Computed values

r2SCAN gives ThUCP (P4/nmm) a ρ of 10.23 g/cm3, a formation energy with respect to competing phases of 150 meV per atom, an E_coh per atom of 6.45 eV atom⁻¹ and a density of states at the Fermi energy of 0.75 per eV per atom.
r2SCAN gives Li2ZnSiS4 (Pc) a ρ of 2.52 g/cm3, a formation energy with respect to competing phases of -26 meV per atom and an E_coh per atom of 3.82 eV atom⁻¹.